Calculated properties

Formula; Symmetry; Method; Net magnetic moment [μB per formula unit]
tetragonal SrNiIrGe₂; I4̄m2; r2SCAN; 0.00